Simulation summary

Compound & Space group & System & Method & Cutoff frequency for 50% of the phonon heat transport in 100 nm grains [cm-1] & Cutoff frequency for 90% of the phonon heat transport in 100 nm grains [cm-1] \\
\hline
RbNaO & #129 & at T = 300 K & r²SCAN & 116 & 275 \\
β-BeO & - & at T = 600 K & r²SCAN & 333 & 556 \\
CrSnO(BO3) & #62 & at T = 300 K & r²SCAN+U & 70 & 237 \\
monoclinic KYW2O8 & - & at T = 600 K & r²SCAN & 65 & 622 \\
Sr2ZnAsN & #11 & at T = 300 K & r²SCAN & 69 & 140 \\
MgZnSi2P4 & #82 & at T = 600 K & r²SCAN & 77 & 207 \\
Cs3GdSb2O6 & P-3m1 & at 600 K & r²SCAN & 39 & 188 \\
La3AlVSe7 & #173 & at T = 300 K & r²SCAN+rVV10 & 38 & 114 \\
Ca9Sn3N2 & #164 & at T = 600 K & r²SCAN & 56 & 154 \\
RbZrS2F & #11 & at T = 300 K & r²SCAN+rVV10 & 56 & 255 \\
Ag2CuF6 & #14 & at T = 300 K & r²SCAN & 54 & 212 \\
Ca3InN3 & #63 & at T = 600 K & r²SCAN & 73 & 291 \\
LuY15O24 & #5 & at T = 600 K & r²SCAN & 69 & 172 \\
enstatite (MgSiO3) & - & at T = 600 K & r²SCAN & 104 & 367 \\
margarosanite (Ca2PbSi3O9) & - & at T = 600 K & r²SCAN & 54 & 434 \\
YSAG (Y3Sc2Al3O12) & - & at T = 300 K & r²SCAN & 71 & 295 \\